Simulation summary

compound & space group & method & result \\
\hline
cesium sodium palladium chloride Cs2NaPdCl6 & I4/mmm, #139 & r2SCAN+rVV10 & unit cell volume (40 atoms) 1090 Å³; volume per atom 27.25 Å³ \\
LaGdO3 (lanthanum gadolinium oxide) & Pnma, #62 & r2SCAN & cell volume V (20 atoms) 315.4 Å³ \\
GaP & Pa-3 & GFN1-xTB (tight binding) & unit cell volume (Z = 8) 335.4 Å³; volume per atom 20.96 Å³ \\
RhAs3 (rhodium triarsenide) & Im-3, #204 & OFR2 & cell volume 607.0 Å³; number of formula units Z 8 \\
platinum palladium ruthenium silicide Pt2Pd3RuSi3 & Pm, #6 & r2SCAN & volume of the conventional unit cell 130.2 Å³; number of formula units Z 1 \\
BiAl5As2Se3 & Pmm2, #25 & LDA & unit cell volume (Z = 1) 271.9 Å³ \\
cadmium zirconium bromide CdZrBr6 & P-31c, #163 & r2SCAN+rVV10 & unit cell volume (Z = 2) 495.4 Å³ \\
Sc3TiN4 & Pm-3m & SevenNet-0 (machine-learned potential) & volume of the unit cell (8 atoms) 88.01 Å³ \\